PBEsol+DMFT gives infinite-layer YNiO2 a Sommerfeld parameter γ of 24.876 mJ/(mol K²).
DFT-r2SCAN gives Ca8IrAu2 (#8) a formation energy relative to the convex hull of 63 meV per atom, an atomization energy per atom of 3.21 eV per atom, a Fermi-level density of states of 0.51 per eV per atom, an unrenormalized Sommerfeld coefficient γ0 of 13.2 mJ/(mol K²), a ρ_calc of 4.34 g/cm3 and a formation energy with SOC of -0.418 eV per atom.
DFT-r2SCAN predicts that Ag6SiF12 (#148) has a S_vib(50 K) of 118 J/(mol K), a S_vib(100 K) of 264 J/(mol K), a S_vib(200 K) of 483 J/(mol K), a S_vib(298 K) of 640 J/(mol K), a S_vib(600 K) of 948 J/(mol K) and a S_vib(1000 K) of 1184 J/(mol K).
PBEsol+DMFT gives Ti5Mn4Co (#123) a Sommerfeld parameter γ of 27.77 mJ/(mol K²).
PBEsol+DMFT gives ZrTi2PdO (#140) a Sommerfeld parameter γ of 13.890 mJ/(mol K²).
PET-OMAD-S (machine-learned potential) predicts that LaY3P4 (#221) has an average linear CTE at 300 K of 4.441 ppm/K, an overall Grueneisen parameter (T = 300 K) of 0.706, a Cp at 300 K of 186.72 J/(mol K) and an entropy at 298.15 K of 250.56 J/(mol K).
DFT-r2SCAN gives CaAuGaAl (#12) a formation energy relative to the convex hull of 47 meV per atom, an atomization energy per atom of 3.61 eV per atom, a Fermi-level density of states of 0.27 per eV per atom, an unrenormalized Sommerfeld coefficient γ0 of 2.52 mJ/(mol K²), a ρ_calc of 7.03 g/cm3 and a formation energy with SOC of -0.651 eV per atom.
DFT-r2SCAN gives Ca2Pd2Sn3 (C2/m) a formation energy relative to the convex hull of 71 meV per atom, an atomization energy per atom of 3.85 eV per atom, a Fermi-level density of states of 0.41 per eV per atom, an unrenormalized Sommerfeld coefficient γ0 of 6.86 mJ/(mol K²), a ρ_calc of 6.65 g/cm3 and a formation energy with SOC of -0.679 eV per atom.
r2SCAN+DMFT at 600 K with a fixed double counting predicts that CoSn3 (I41/acd) has a relative DMFT spectral weight of the magnetic ions at the poorer gap edge (taken as 0 for no gap or a gap set by a wide band) of 0.00 % and an electronic heat capacity coefficient by DMFT of 5.44 mJ/(mol K²).
As measured, Ca2Nb2O7 (phase not stated) has a heat capacity of 218.1 J/(mol K) (298.15 K), a standard entropy of 212.4 J/(mol K) (298.15 K, low-temperature heat capacity) and a refractive index of 2.16 (single crystal, middle principal value). DFT-PBEsol predicts that Ca2Nb2O7 (#12) has a lowest ω_opt(Γ) (< 0 if imaginary) of 76.74 cm^-1, a relative permittivity εr (electronic contribution, averaged over directions) of 3.613, an overall Grueneisen parameter (T = 300 K) of 0.368, a Cp at 300 K of 211.3 J/(mol K), an entropy at 298.15 K of 227.3 J/(mol K) and a long-wavelength refractive index n∞ averaged over polarisation directions of 1.901.
DFT-r2SCAN gives Y2CoNi2 (#71) a formation energy relative to the convex hull of 46 meV per atom, an atomization energy per atom of 4.72 eV per atom, a Fermi-level density of states of 0.64 per eV per atom, an unrenormalized Sommerfeld coefficient γ0 of 7.60 mJ/(mol K²) and a ρ_calc of 6.60 g/cm3.
r2SCAN+rVV10 gives Rb2CuTe2 (C2/m) a formation energy relative to the convex hull of 42 meV per atom, an atomization energy per atom of 2.94 eV per atom, a Fermi-level density of states of 0.30 per eV per atom, an unrenormalized Sommerfeld coefficient γ0 of 3.50 mJ/(mol K²), a ρ_calc of 4.54 g/cm3 and a formation energy with SOC of -0.782 eV per atom.